First-principles data

FePTe (P21/c)
functional: LAK
formation energy: 0.06 eV per atom

a-Al-Si-O (cation ratio Al:Si = 50:50)
functional: r²SCAN
remark: a learned potential made the glass
formation energy: -2.982 eV/atom

triclinic C₉H₁₀N₂O₅ (P-1, No. 2)
functional: r2SCAN+rVV10
electron mass (at 16° from b): 1.6 m_e
electron mass (at 17° from the normal to the bc plane): 6.6 m_e
electron mass (at 2° from the normal to the ab plane): 28 m_e

L12 TiAl₃
functional: MEAM (force field)
volume: 16.4 Å³ per atom

orthorhombic Ca₃CuFe₂O₇ (Pmc2₁, No. 26)
functional: r2SCAN+U
density: 4.34 g/cm³
energy above competing phases: 57 meV/atom

tetragonal Nb₂WO₆ (P4₂/mnm, No. 136)
functional: r2SCAN+U
net magnetic moment: 0.00 μB per atom

CsK2Sb (Fm-3m)
functional: r2SCAN+rVV10
shear modulus: 10.9 GPa
Young's modulus: 26.7 GPa
Poisson ratio: 0.22
density: 3.54 g/cm³
hydrostatic bulk modulus: 15.9 GPa
universal anisotropy index: 0.43

trigonal CsAu₃S₂ (P-3m1, No. 164), conduction electrons
functional: r2SCAN + spin-orbit coupling
highest power factor over relaxation time (with a coefficient of at least 100 microvolt per K, 300 K): 11 ×10¹⁰ W/(m K² s)

cubic Au₃TaTe₄ (P-43m, No. 215)
functional: r2SCAN+rVV10
energy above hull: 8 meV/atom
cohesive energy: 3.92 eV/atom
density: 8.88 g/cm³
formation energy with spin-orbit coupling: -0.191 eV/atom

Ca2AgIn5 (Cmcm)
functional: r²SCAN
nearest neighbours (Ag–In): 2.69 Å
nearest neighbours (In–In): 2.92 Å
nearest neighbours (Ca–In): 3.29 Å

Ta6MoIr (I4/mmm), (101) surface, ending in half a plane of Ta over Ta, Ta and Mo
functional: r²SCAN
work function: 3.94 eV

MgRuGe (Pnma), (201) surface
functional: r2SCAN+rVV10
work function: 4.17 eV

monoclinic K₂PbCl₄F₂ (C2/m, No. 12)
functional: r2SCAN+rVV10
nearest neighbours (Pb–F): 2.10 Å
nearest neighbours (Pb–Cl): 2.51 Å
nearest neighbours (K–F): 2.63 Å

wurtzite HgSe (P6₃mc, No. 186)
functional: PBEsol
energy relative to the P63/mmc structure: -105.5 meV/atom

cubic RhSi(100)/trirutile ZnSb₂O₆(100) junction
functional: r2SCAN+rVV10
remark: this method failed a lab check: work of separation
work of separation: 2.28 J/m²

orthorhombic Zr₂Ru₃PdSi₃ (Amm2, No. 38)
functional: MS-PBEl
remark: doubtful: it includes the strain energy of another functional's geometry
formation energy: -0.75 eV per atom